First-principles data

With r2SCAN-L, we obtain for ScLa3O (#221) a DOS within ~0.4 eV of EF of 1.042 states/eV per atom.
With DFT (r2SCAN), we obtain for AuCuF6 (#14) an electron effective mass at 5° from c* of 0.84 m_e, an electron effective mass along the b axis of 1.0 m_e and a me* at 5° from a of 1.3 m_e.
Calculations on LaLiFr2I6 (#225) with r2SCAN+rVV10 yield a formation energy per atom of -1.7 eV/atom.
With hybrid DFT (HSE06), we obtain for C16H15FN2O4 (#2) a calculated electronic band gap of 4.2 eV.
With DFT (r2SCAN), we obtain for Ru4AgGa5 (P4/mmm) an ε2^inter(0.5 eV) of 69, an ε2^inter(0.75 eV) of 25, an ε2^inter(1 eV) of 15, an ε2^inter(1.25 eV) of 13, an ε2^inter(1.5 eV) of 11 and an ε2^inter(2 eV) of 13.
With hybrid DFT (HSE06), we obtain for Cs3GeTe3 (#15) a calculated electronic band gap of 1.9 eV.
Calculations on Ga6Pd4Sr(10-10) surface (#187) with DFT (r2SCAN) yield a surface energy of 1.0 J m-2.
Calculations on Va_Ba in BaLiAs (#187) with hybrid DFT (HSE06) (remark: further charges may be stable) yield a transition level (2+/2−) above Ev of 0.15 eV and a transition level (2+/2−) below Ec of 1.07 eV.